Simulation summary

| Formula | Space group | Theory | Result |
|---|---|---|---|
| Heusler ScCu2In | Fm-3m | LDA | volume of the conventional unit cell 241.8 Å³; number of atoms in the cell 16 |
| Ta3Y2S6 | R32 | GGA-PBEsol | volume of the conventional unit cell (hexagonal axes, 33 atoms) 603.9 Å³ |
| HoB12 | Fm-3m | r²SCAN | volume of the conventional unit cell 417.6 Å³; number of atoms in the cell 52 |
| InGaO3 | R32 | GGA-PBEsol | volume of the conventional unit cell (hexagonal axes, Z = 6) 334.3 Å³ |
| Hf4Ti4BiAsSb2 | Amm2 | optB88-vdW | volume of the conventional unit cell (24 atoms) 484.3 Å³ |
| W17GaP2 | P4/mmm | r²SCAN | volume of the conventional unit cell (Z = 1) 327.4 Å³ |
| Sr3PdSn3Bi2 | P-62m | MACE-MPA-0 (machine-learned potential) | volume of the conventional unit cell (9 atoms) 276.9 Å³; volume per atom 30.76 Å³ |
| CsRb3H4Po4 | Imm2 | LDA | volume of the conventional unit cell 768.2 Å³; number of atoms in the cell 24 |
| Eu2IrZn2Al9 | Cmcm | PBE+U | volume of the conventional unit cell 1038 Å³; number of atoms in the cell 56 |
| 1T-TaSe2 | P-3m1 | PBE+D3(BJ) | volume of the conventional unit cell 62.76 Å³; number of atoms in the cell 3 |
| TaNb2WS2O6 | Cm | r2SCAN+D3(BJ) | volume of the conventional unit cell 345.0 Å³; number of formula units Z 2 |
| Pd3InSn2 | Cmcm | r²SCAN | volume of the conventional unit cell 483.4 Å³; number of atoms in the cell 24; volume per atom 20.14 Å³ |
| GaAlN2 | Pmmn | GGA-PBEsol | volume of the conventional unit cell 70.85 Å³; number of formula units Z 2 |
| Ba2Pt2In | Immm | r²SCAN | volume of the conventional unit cell (Z = 2) 277.6 Å³ |
| RbVCl6 | C2/m | HSE | volume of the conventional unit cell (Z = 2) 505.5 Å³; volume per atom 31.60 Å³ |
| MgNiSc2 | P4/mmm | PET-OMAD-S (machine-learned potential) | volume of the conventional unit cell (Z = 1) 72.75 Å³ |